Simulation summary

C15 ZrFe2 [Fd-3m] / B3LYP / cell volume V (Z = 8) 379.9 Å³
LaB4 [#127] / DFT (PBEsol) / cell volume V 219.4 Å³ / number of atoms in the cell 20 / volume per atom 10.97 Å³